CuOPPd [P4/nmm] by MACE-MPA-0 (machine-learned potential) => lowest q = 0 optical phonon frequency ν_opt (minus sign if imaginary) 58.77 cm^-1
Ba2ScSbO6 [Fm-3m] by r2SCAN => Voigt–Reuss–Hill shear modulus 101.3 GPa, Hill-averaged Young's modulus 249.5 GPa, C11 285.1 GPa, C12 90.30 GPa, C44 103.9 GPa